Calculated properties

Q: What does r2SCAN+DMFT at 600 K with a fixed double counting give for MnGaAl (space group #38)?
A: The resistivity's change with a tenth of the assumed scattering rate is 28 % and the paramagnet's electronic thermal conductivity at 600 K by DMFT is 11.3 W/(m K).